DFT results

Crystal	Space group	Functional	Remark	Result
monoclinic Ni2Fe2CoPd2	Pm	TM	another spin order may be lower	net magnetic moment per formula unit 9.37 μB
monoclinic Mg2ZrCrN4	P2/m	EV93	another spin order may be lower	magnetic moment 2.0 μB per formula unit